Calculated properties

| Compound | Symmetry | Method | Ratio of a-axis electrical conductivity to relaxation time at 300 K without doping [×10¹⁸ per Ω m s] | Ratio of a-axis electrical conductivity to relaxation time at 600 K without doping [×10¹⁸ per Ω m s] | Ratio of a-axis electrical conductivity to relaxation time at 900 K without doping [×10¹⁸ per Ω m s] | Undoped conductivity σ along lattice vector c divided by scattering time τ at 300 K [×10¹⁸ per Ω m s] | Undoped conductivity σ along lattice vector c divided by scattering time τ at 600 K [×10¹⁸ per Ω m s] | Undoped conductivity σ along lattice vector c divided by scattering time τ at 900 K [×10¹⁸ per Ω m s] |
|---|---|---|---|---|---|---|---|---|
| Y3In3HfSe8 | R-3m | HSE06+SOC | 1.2e-05 | 0.010 | 0.13 | 1.9e-05 | 0.017 | 0.20 |